Calculated properties

| crystal | symmetry | functional | remark | bulk over shear modulus | longitudinal sound speed [km/s] | transverse sound speed [km/s] | mean sound speed [km/s] | Debye temperature [K] | minimum lattice thermal conductivity [W/(m K)] |
|---|---|---|---|---|---|---|---|---|---|
| Pd7Ga2Sn | I4/mmm | r²SCAN | metallic, and in good metals electrons carry most of the heat | 3.35 | 4.57 | 2.11 | 2.38 | 280 | 0.77 |
| LaTiIr | P4/nmm | r²SCAN | metallic, and in good metals electrons carry most of the heat | 5.82 | 3.66 | 1.37 | 1.55 | 164 | 0.45 |
| KIn3Cr2O8(OH)6 | R-3m | r²SCAN | - | 1.53 | 4.56 | 2.69 | 2.98 | 388 | 1.1 |
| Li2O2 | Pnma | r²SCAN | - | 1.66 | 7.90 | 4.57 | 5.07 | 753 | 2.4 |
| Cr2RuPt9 | P4/mmm | r²SCAN | metallic, and in good metals electrons carry most of the heat | 2.64 | 4.41 | 2.21 | 2.48 | 300 | 0.81 |
| Y2MgZr | P4/mmm | r²SCAN | metallic, and in good metals electrons carry most of the heat | 1.68 | 4.40 | 2.54 | 2.82 | 276 | 0.57 |
| KLi2BO3 | Pnma | r²SCAN | - | 2.30 | 6.01 | 3.15 | 3.52 | 463 | 1.3 |
| dicesium nickel ferrocyanide | Fm-3m | r²SCAN | - | 3.28 | 5.22 | 2.43 | 2.74 | 319 | 0.86 |
| NbMn2Ni9 | P4/mmm | r²SCAN | metallic, and in good metals electrons carry most of the heat | 1.99 | 6.15 | 3.37 | 3.76 | 495 | 1.4 |
| Ca3Cu2Ge4 | C2/m | r²SCAN | metallic, and in good metals electrons carry most of the heat | 1.58 | 5.01 | 2.94 | 3.26 | 350 | 0.79 |
| Fe3Co2Ir3 | Pmmm | r²SCAN | metallic, and in good metals electrons carry most of the heat | 3.11 | 4.94 | 2.35 | 2.64 | 334 | 0.97 |
| La2Ag | I4/mmm | r²SCAN | metallic, and in good metals electrons carry most of the heat | 1.88 | 3.05 | 1.70 | 1.89 | 179 | 0.36 |
| Ag2Ni2RhO6 | C2/m | r2SCAN+U | - | 3.98 | 4.76 | 2.06 | 2.33 | 298 | 0.91 |
| HfPt9In2 | P4/mmm | r²SCAN | metallic, and in good metals electrons carry most of the heat | 2.79 | 4.25 | 2.09 | 2.35 | 277 | 0.73 |
| bismuth scandium oxide | R3c | r²SCAN | - | 1.99 | 4.40 | 2.42 | 2.70 | 335 | 0.89 |
| Bi2NiPdO6 | P21/c | r2SCAN+U | - | 1.88 | 4.55 | 2.54 | 2.83 | 365 | 1.0 |